formula, space group, method, remark, result
tetragonal SnFe6Si, "P4/mmm, No. 123", SOGGA11, -, magnetic moment 11.52 μB/formula unit
rhombohedral RuNi2NaO6, "R3, No. 146", r2SCAN+U, -, total magnetic moment 1.0 μB per formula unit
cubic perovskite TlMnCl3, Pm-3m, vdW-DF3-opt2, in its own antiferromagnetic order, net magnetic moment 0.00 μB per formula unit
tetragonal BaLi2GeTe4, "I-42m, No. 121", r²SCAN, -, net magnetisation 0.00 μB per formula unit
(SBr2)(POBr3), P1, r2SCAN+D4, -, magnetic moment per formula unit 0.00 μB
YMg2Au3, P-3m1, r²SCAN, -, net magnetic moment 0.00 μB/formula unit
monoclinic GaCrInF6, "C2, No. 5", GGA-PBEsol, -, total magnetic moment 4.00 μB/formula unit
hexagonal KCs2As, "P63/mmc, No. 194", r2SCAN+rVV10, -, total spin moment per formula unit 0.00 μB
rhombohedral CoMn3Ta2, "R-3m, No. 166", r²SCAN, -, net magnetic moment 7.49 μB/formula unit
Ta7Ga, P4/mmm, r²SCAN, -, magnetic moment per formula unit 0.00 μB
EuCd(OH)2Cl2, P3m1, r²SCAN, -, net magnetisation 6.90 μB per formula unit
CsK3LaBi3S8, R-3m, r²SCAN, -, total spin moment per formula unit 0.00 μB
tetragonal Mn7SiO12, "I41/acd, No. 142", LDA, -, net magnetisation per formula unit 3.41 μ_B
Tl2U3S8, C2/m, r2SCAN+rVV10, -, net moment per formula unit 2.00 μB
tetragonal Cu4ZrSc5, "P4/mmm, No. 123", r²SCAN, the magnetic order is undecided, magnetic moment 0.00 μB/formula unit
ZrNbAl6, P4/mmm, r²SCAN, -, net moment 0.00 μB/formula unit
CuPd2Te2, C2, r2SCAN+rVV10, -, magnetic moment per formula unit 0.00 μB
monoclinic Fe2CaSiO6, "Cc, No. 9", r2SCAN+U, -, net moment per formula unit 0.00 μB
tetragonal Bi2SnSr, "P4/mmm, No. 123", r²SCAN, -, magnetic moment 0.00 μB per formula unit
Ba4OBr6, P63mc, r2SCAN+rVV10, -, net magnetic moment 0.00 μB/formula unit
rhombohedral K2ZrB2O6, "R-3m, No. 166", r²SCAN, -, total spin moment 0.00 μB per formula unit
Y3SiO, Pnma, r²SCAN, the magnetic order is undecided, magnetic moment 1.02 μB/formula unit
tetragonal GaAlMn2Ir2Fe2, "P-4m2, No. 115", LDA, another spin order may be lower, magnetic moment 5.52 μB per formula unit
T′-lanthanum copper oxide, "I4/mmm, No. 139", r²SCAN, -, total spin moment per formula unit 0.00 μB